When Bi2Te3(0001) covered by NbGa3(001) is calculated with r2SCAN+rVV10, the minimum interfacial distance is 2.88 angstrom. When conduction-band electrons in β-BiB3O6 is calculated with r2SCAN + SOC (remark: The electrons are so heavy that they may hop rather than move in bands, which the calculation assumes), the largest ratio of power factor to scattering time at room temperature is 4.5 ×10¹⁰ W/(m K² s), the largest ratio of power factor to scattering time at 600 K is 3.4 ×10¹⁰ W/(m K² s) and the largest ratio of power factor to scattering time at 900 K is 2.8 ×10¹⁰ W/(m K² s). We ran PET-OMAD-S (machine-learned potential) on Mg3Hg4STe6 [R3m, No. 160] and found that its atomic volume is 32.5 Å³ per atom. We ran PBEsol on Sr5MgO6 [C2/m, No. 12] (+3% biaxial strain in the (100) plane) and found that its lowest zone-center optical phonon frequency (negative if imaginary) is -120.8 1/cm, its mean electronic dielectric constant ε∞ is 3.892 and its n_avg (long-wavelength limit, mean over directions) is 1.973. We ran r2SCAN on Ti2Co3Zn [P4/mmm] and found that its ⟨V_Bader⟩(Ti) is 9.5 Å^3, its ⟨V_Bader⟩(Co) is 15.0 Å^3 and its ⟨V_Bader⟩(Zn) is 12.3 Å^3. We ran r2SCAN on Ca2MgIr4Sn3 [P-4m2, No. 115] and found that its minimum iridium–tin bond distance d_min is 2.60 angstrom, its minimum magnesium–iridium bond distance d_min is 2.66 angstrom and its minimum calcium–iridium bond distance d_min is 3.30 angstrom. We ran r2SCAN on YPd4CuAl2 [R-3m, No. 166] and found that its optical reflectivity R at 450 nm is 50 %, its optical reflectivity R at 550 nm is 53 %, its optical reflectivity R at 633 nm is 66 % and its optical reflectivity R at 650 nm is 68 %. When Pd2PtAl2 [Cmc21, No. 36] is calculated with r2SCAN, the density of states at the Fermi level with spin-orbit coupling is 0.30 per eV per atom. We ran HSE06 on a film of MgGeP2(110) on AgAlS2(110), fit 3 (remark: this method missed its lab check) and found that its valence band offset (MgGeP2 relative to AgAlS2) is 0.98 eV and its conduction band offset (MgGeP2 relative to AgAlS2) is -0.13 eV. When CaCo2SiB [I4mm, No. 107] is calculated with r2SCAN, the Ca-site Vzz is -2.42 ×10²¹ V/m², the asymmetry parameter η of the Ca EFG tensor is 0.00, the Ca quadrupolar coupling constant CQ (absolute value) is 2.38 MHz, the max. NQR freq. (Ca) is 0.511 MHz, the Co-site Vzz is 0.79 ×10²¹ V/m² and the asymmetry parameter η of the Co EFG tensor is 0.40. When ZrRhCoAl [F-43m] is calculated with PET-OMat-S (machine-learned potential) (remark: not the ground state; without LO-TO splitting), the top zone-centre optical mode is 270 1/cm. When PtNi2Al3 [P4/mmm, No. 123] is calculated with LDA, the lowest zone-center optical phonon frequency (negative if imaginary) is 92.84 1/cm. We ran r2SCAN on Li3Ca2PaSe6 [C2/m] and found that its electron effective mass at 7° from the a axis is 45 m₀ and its effective mass of electrons along the crystallographic b axis is 47 m₀. We ran r2SCAN's bands fitted to HSE06's (with spin-orbit coupling) on α-HgS (temperature: 600, bands: hse06, doping: 20) and found that its band gap Eg used in the calculation (HSE06 including spin–orbit interaction, overlap counted as negative) is 2.11 eV. We ran r2SCAN on MgIn2HfO6 [R3, No. 146] and found that its atomic volume is 12.1 Å³ per atom. When Pd3Au [I4/mmm, No. 139] is calculated with r2SCAN + SOC, the spin magnetization is 0.13 T. We ran r2SCAN+rVV10 shifted to the HSE06 gap on K2HfSe3 [Cmcm, No. 63] and found that its theoretical absorption onset relative to the band gap is 0.08 eV, its direct absorption edge (α = 10 μm⁻¹) is 2.51 eV, its direct-transition absorption coefficient α(589 nm) is 0.00 per μm and its ideal solar cell efficiency for a 0.5 μm thick absorber with direct absorption only is 17.2 %. We ran r2SCAN on K2(OH)Br [P21/m, No. 11] and found that its Pugh's ratio B/G is 1.96, its compressional wave velocity is 3.54 km/s, its shear sound velocity is 1.95 km/s, its mean sound speed is 2.17 km/s, its Debye temp. is 228 K and its amorphous limit of the lattice thermal conductivity is 0.51 W/m·K. We ran r2SCAN+U on Mg14MnVO16 [P4/mmm] and found that its E_hull is 20 meV/atom and its volumetric mass density is 3.84 g/cm³. We ran r2SCAN on CaAgZnF6 [P42nm] and found that its maximum integrated spin magnetization within an atomic sphere is 0.58 μB and its energy of the lowest competing magnetic order relative to the lowest altermagnetic order is -7.1 meV per magnetic atom. When Ca4Pd3Au [P4/mmm, No. 123] is calculated with r2SCAN, the Ca-site Vzz is -0.26 ×10²¹ V/m², the asymmetry parameter η of the Ca EFG tensor is 0.80, the Ca quadrupolar coupling constant CQ (absolute value) is 0.260 MHz and the max. NQR freq. (Ca) is 0.052 MHz. When In0.5Ga0.5As/In0.6875Al0.3125As0.5P0.5 on InP(001) is calculated with HSE06 + SOC, the conduction band offset (In0.6875Al0.3125As0.5P0.5 relative to In0.5Ga0.5As) is 0.471 eV, the valence band offset (In0.5Ga0.5As relative to In0.6875Al0.3125As0.5P0.5) is 0.330 eV, the theoretical Eg(In0.5Ga0.5As) is 0.652 eV and the theoretical Eg(In0.6875Al0.3125As0.5P0.5) is 1.453 eV. When RhCoAl2 [Fm-3m, No. 225] is calculated with LDA, the compression modulus is 214 GPa. We ran r2SCAN on Rh3Pd2 [R-3m, No. 166] and found that its unscreened plasma frequency is 6.89 eV, its square root of the mean-square Fermi velocity is 4.47 ×10⁵ m/s, its ρ·λ is 5.43 ×10⁻¹⁶ Ω m², its smallest principal plasma frequency is 5.72 eV, its maximum plasma energy ħω_p is 7.41 eV and its ρλ product along the best axis is 4.63 ×10⁻¹⁶ Ω m². When Zr2VCrGe2 [Immm, No. 71] is calculated with r2SCAN+rVV10 (remark: doubtful: the cells may be in different spin or electronic states, so their differences needn't come from the stated change), the average DOS within approximately ±0.4 eV of the Fermi level is 0.435 states/eV per atom. When OsOCl3 [P42/mnm, No. 136] is calculated with r2SCAN+rVV10, the ΔHf is -0.82 eV per atom. We ran r2SCAN on the (110) surface of Zr6In2N [Fm-3m] (ending in 4 Zr over Zr2In2N) and found that its work function Φ is 3.24 eV. When V2Rh9Al [P4/mmm, No. 123] is calculated with r2SCAN, the unscreened plasma frequency is 4.76 eV, the square root of the mean-square Fermi velocity is 4.33 ×10⁵ m/s, the ρ·λ is 10.0 ×10⁻¹⁶ Ω m², the smallest principal plasma frequency is 3.79 eV, the maximum plasma energy ħω_p is 5.18 eV and the ρλ product along the best axis is 8.49 ×10⁻¹⁶ Ω m². When Y5Ir4Sn [P4/mmm, No. 123] is calculated with r2SCAN, the magnetization is 0.004 T and the spin polarization at the Fermi level is 7 %. When a nearest-neighbor F_O–F_O pair in low quartz (SiO2) is calculated with PBE0, the (2+/0) defect level above the top of the valence band is 3.77 eV and the (0/2-) defect level above the top of the valence band is 7.50 eV. When a substitutionally disordered alloy of CuAlxSc1−xO2 (x = 0.9) [R-3m, No. 166] is calculated with HSE06, the theoretical electronic band gap Eg with SOC included is 3.51 eV, the theoretical Eg^dir is 3.80 eV and the theoretical bowing parameter b of the energy gap is 0.64 eV. We ran r2SCAN on HfNbNi [P4/nmm, No. 129] and found that its average DOS within approximately ±0.4 eV of the Fermi level is 0.792 states/eV per atom.